La₃AgAu₂ (P4/mmm) by DFT-r2SCAN => density of states at the Fermi level 0.76 per eV per atom
DyZn₃ (Pnma) by DFT-r2SCAN => density of states at the Fermi level 0.42 per eV per atom
Ni₂Ga (P3̄m1) by DFT-r2SCAN => density of states at the Fermi level 0.46 per eV per atom
Ta₂CoP (P2₁/m) by DFT-r2SCAN => density of states at the Fermi level 0.47 per eV per atom
Y7Sn3C2 (I4/mmm) by DFT-r2SCAN => density of states at the Fermi level 0.37 per eV per atom
BaPtCd2 (Cmcm) by DFT-r2SCAN => density of states at the Fermi level 0.49 per eV per atom
Sr₂Pd₃AgSb₄ (P4̄m2) by DFT-r2SCAN => density of states at the Fermi level 0.38 per eV per atom
Hf2Rh4Pd2B (I4/mmm) by DFT-r2SCAN => density of states at the Fermi level 0.52 per eV per atom
BaFeB (P4/nmm) by r2SCAN+rVV10 => density of states at the Fermi level 0.61 per eV per atom
BiSc₄TeSe₂ (P2/m) by DFT-r2SCAN => density of states at the Fermi level 0.52 per eV per atom
Pd2Pt4Cu3 (P3m1) by DFT-r2SCAN => density of states at the Fermi level 0.84 per eV per atom
Pt₂InSi₂ (C2/m) by DFT-r2SCAN => density of states at the Fermi level 0.23 per eV per atom